Calculated properties

At the r2SCAN+D4 level, TiZrSe<sub>4</sub> (P2/m) shows a cell volume of 145.3 Å³ and a number of atoms in the cell of 6.
At the r2SCAN meta-GGA level, IrSbTe (P2<sub>1</sub>3) shows a cell volume of 268.1 Å³ and a number of atoms in the cell of 12.
At the r2SCAN meta-GGA level, Bi<sub>2</sub>Ga<sub>2</sub>Ni<sub>4</sub>Ti<sub>3</sub>Hf (C2) shows a cell volume of 410.8 Å³ and a number of formula units Z of 2.
At the DFT (PBE) level, Ni<sub>2</sub>YSi (P6<sub>3</sub>/mmc) shows a cell volume (24 atoms) of 354.7 Å³.
According to r2SCAN meta-GGA, PtTiSr<sub>2</sub>O<sub>6</sub> (P4/mbm) has a cell volume of 244.3 Å³ and a number of formula units Z of 2.
At the SevenNet-l3i5 (machine-learned potential) level, Co<sub>7</sub>Mn (P4/mmm) shows a cell volume (Z = 1) of 88.66 Å³.
According to vdW-DF2, hexagonal Pd<sub>2</sub>Si has a cell volume of 142.7 Å³ and a number of atoms in the cell of 9.
At the RPBE level, Al<sub>2</sub>InAs<sub>3</sub> (I-4m2) shows a cell volume (Z = 2) of 312.0 Å³.
According to PET-OMAD-S (machine-learned potential), GaAl<sub>3</sub>As<sub>2</sub>BiSb (Cm) has a cell volume of 422.1 Å³ and a number of formula units Z of 2.
According to PET-OMAD-S (machine-learned potential), Al<sub>3</sub>Zn<sub>2</sub> (P-3m1) has a cell volume (Z = 1) of 77.91 Å³ and a volume per atom of 15.58 Å³.
At the PBE+U level, Ga<sub>9</sub>Pt<sub>2</sub>Eu<sub>2</sub>Tm (Immm) shows a cell volume of 554.1 Å³ and a number of formula units Z of 2.
According to r2SCAN meta-GGA, Y<sub>8</sub>Rb<sub>2</sub>Se<sub>9</sub> (R-3m) has a cell volume (hexagonal axes, 57 atoms) of 1566 Å³ and a volume per atom of 27.48 Å³.
At the mBEEF level, ZnSrGeS<sub>4</sub> (I-4) shows a cell volume (Z = 2) of 344.0 Å³.
At the HSE06 hybrid DFT level, AgLiAu<sub>6</sub> (Cmmm) shows a cell volume (16 atoms) of 273.7 Å³ and a volume per atom of 17.10 Å³.
According to r2SCAN+rVV10, Cd<sub>6</sub>Ba<sub>11</sub>Sb<sub>12</sub> (C2/m) has a cell volume of 2094 Å³ and a number of atoms in the cell of 58.
At the r2SCAN+rVV10 level, Zn<sub>2</sub>TeSe (R3m) shows a cell volume (hexagonal axes) of 303.0 Å³, a number of atoms in the cell of 12 and a volume per atom of 25.25 Å³.
At the mBEEF level, ReRh2 (Cmcm) shows a cell volume of 162.2 Å³ and a number of atoms in the cell of 12.
At the DFT (PBEsol) level, ZrPb<sub>3</sub>O<sub>5</sub> (I4/mcm) shows a cell volume of 578.3 Å³ and a number of formula units Z of 4.
According to SOGGA, W<sub>2</sub>NbC<sub>2</sub>N (Amm2) has a cell volume of 124.6 Å³ and a number of atoms in the cell of 12.
According to SevenNet-l3i5 (machine-learned potential), NiRhRu<sub>2</sub> (P2/m) has a cell volume (4 atoms) of 53.64 Å³.
At the r2SCAN+U level, Fe<sub>7</sub>Zn<sub>2</sub>O<sub>12</sub> (I4<sub>1</sub>/amd) shows a cell volume of 910.6 Å³ and a number of formula units Z of 4.
At the r2SCAN meta-GGA level, ordered In₀.₅Ga₀.₂₅Al₀.₂₅As (R3m, No. 160) shows a cell volume (hexagonal axes) of 614.0 Å³, a number of atoms in the cell of 24 and a volume per atom of 25.58 Å³.
At the r2SCAN meta-GGA level, MnFe2Ni3 (Amm2) (remark: doubtful) shows a cell volume (Z = 2) of 139.0 Å³ and a volume per atom of 11.58 Å³.
At the DFT (PBE) level, hexagonal Na<sub>3</sub>P (P6<sub>3</sub>/mmc) shows a cell volume of 190.9 Å³, a number of atoms in the cell of 8 and a volume per atom of 23.86 Å³.